Task: estimate the GFN1-xTB (tight binding) result for ordered Sn$_{0.5}$Ge$_{0.5}$ (R-3m, rhombohedral).
Answer: unit-cell volume (hexagonal axes, 12 atoms) 343.7 Å³

Q: What does PBE give for SrAl$_2$HfO$_6$ (strontium aluminum hafnium oxide) (P4/mmm, tetragonal)?
A: The unit-cell volume (10 atoms) is 102.2 Å³.

Task: estimate the PBEsol+U result for ordered Cd$_{0.25}$Zn$_{0.75}$Se$_{0.75}$Te$_{0.25}$ (R3m, rhombohedral).
Answer: unit-cell volume (hexagonal axes, 24 atoms) 588.6 Å³

Q: What does r2SCAN+rVV10 give for Cs$_5$GeAs$_3$ (Pnma, orthorhombic)?
A: The unit-cell volume is 1383 Å³ and the number of formula units Z is 4.

Task: estimate the PET-OMat-S (machine-learned potential) result for BaFe$_2$S$_4$ (barium iron sulfide) (I4/m, tetragonal).
Answer: unit-cell volume (Z = 2) 304.8 Å³

Q: What does r²SCAN give for VCrNi2Si2 (P21/m)?
A: The unit-cell volume is 146.2 Å³, the number of formula units Z is 2 and the volume per atom is 12.18 Å³.

Task: estimate the PBE result for AgSn$_2$Se$_3$ (silver tin selenide) (C2/m, monoclinic).
Answer: unit-cell volume (24 atoms) 599.5 Å³ and volume per atom 24.98 Å³

Task: estimate the r²SCAN result for the Eu-Fe-Al compound EuFe$_4$Al$_8$ (I4/mmm, tetragonal).
Answer: unit-cell volume (26 atoms) 388.4 Å³

Task: estimate the r²SCAN result for In$_8$N$_4$P$_2$SbAs (Cm, monoclinic).
Answer: unit-cell volume 686.8 Å³ and number of formula units Z 2

Task: estimate the r²SCAN result for Ba2Ga2Ge2As (C2/m).
Answer: unit-cell volume (14 atoms) 380.4 Å³ and volume per atom 27.17 Å³

Task: estimate the r²SCAN result for the Fe-Co-Ga compound Fe$_5$CoGa$_6$ (P2/m, monoclinic).
Answer: unit-cell volume 153.2 Å³ and number of formula units Z 1

Task: estimate the r2SCAN+rVV10 result for Cs6AlSb3 (P21/m).
Answer: unit-cell volume (20 atoms) 870.4 Å³